Simulation summary

Heusler HoAu$_{2}$In by r²SCAN -> Δ$_{SC}$ (no 4f moments) 0.23 meV, spread in the superconducting gap Δ (no 4f moments) 41 %, λ$_{L}$ (no 4f moments) 39 nm, superconducting ξ with 4f magnetism excluded 510 nm, phonon-enhanced Sommerfeld coefficient 6.0 mJ/(K² mol of formula units), sum of the spin-up and spin-down DOS at the Fermi energy 0.38 per eV per atom